Zr5Cu2Te12 in P-3m1
functional: DFT (PBEsol)
density: 6.58 g/cm³
states at Fermi level: 0.36 per eV per atom

niobia in C2/m
functional: DFT (r2SCAN)
density: 4.72 g/cm³
energy above competing phases: 31 meV/atom
cohesive energy: 6.72 eV/atom
lab value: Nb2O5 (phase not stated): density 4.47 g/cm³ (theoretical (fully dense)), cohesive energy 6.85 eV per atom (atomization enthalpy at 298 K, from measured heats, thermochemical cycle)

GaPtO2 in R-3m
functional: DFT (r2SCAN)
density: 11.00 g/cm³
energy above competing phases: 32 meV/atom
cohesive energy: 4.95 eV/atom
states at Fermi level: 0.12 per eV per atom

PtThLu in Fmmm
functional: DFT (r2SCAN)
density: 13.07 g/cm³
energy above competing phases: 133 meV/atom
cohesive energy: 6.15 eV/atom
states at Fermi level: 0.77 per eV per atom